Calculated properties

We ran r²SCAN on MoIr2Al8 (#71) and found that its wavelength (dip in reflectance) is 480 nm and its reflectance (dip in reflectance) is 42 %.